{"formula": "In2CrN3", "sg": "C2/m, #12", "xc": "PET-OMat-S (machine-learned potential)", "unit cell volume [Å³]": 143.4, "number of atoms in the cell": 12}
{"formula": "MgScSe2I", "sg": "P2/m, #10", "xc": "PBE", "cell volume (5 atoms) [Å³]": 145.3}
{"formula": "BaAgZnO3", "sg": "P21/c", "xc": "r2SCAN", "unit-cell volume (Z = 4) [Å³]": 389.3}
{"formula": "AgAl3In2Se8", "sg": "P-4, #81", "xc": "WC", "unit cell volume (14 atoms) [Å³]": 359.8}
{"formula": "ThPaNi2As2", "sg": "P-3m1", "xc": "r2SCAN", "volume of the conventional unit cell [Å³]": 113.0, "number of formula units Z": 1}
{"formula": "In3Ga3N4As2", "sg": "Cm, #8", "xc": "PBEsol", "conventional cell volume (24 atoms) [Å³]": 401.7, "volume per atom [Å³]": 16.74}
{"formula": "SrCu2Pb2", "sg": "P4/nmm, #129", "xc": "r2SCAN", "conventional cell volume [Å³]": 238.1, "number of formula units Z": 2}
{"formula": "C4GeSi7", "sg": "P3m1", "xc": "GFN1-xTB (tight binding)", "volume of the unit cell [Å³]": 185.5, "number of formula units Z": 1, "volume per atom [Å³]": 15.46}
{"formula": "LaRhNiP2", "sg": "P4/nmm", "xc": "r²SCAN+rVV10", "cell volume [Å³]": 158.9, "number of atoms in the cell": 10}
{"formula": "Li3AcN2", "sg": "Ia-3, #206", "xc": "r2SCAN", "cell volume V [Å³]": 1350, "number of formula units Z": 16}
{"formula": "zinc blende ZnS", "sg": "F-43m, #216", "xc": "r²SCAN+D3(BJ)", "cell volume V (Z = 4) [Å³]": 153.2, "volume per atom [Å³]": 19.14}
{"formula": "Pb2Sn6Se7S", "sg": "Cm, #8", "xc": "MACE-MPA-0 (machine-learned potential)", "volume of the conventional unit cell [Å³]": 921.3, "number of formula units Z": 2, "volume per atom [Å³]": 28.79}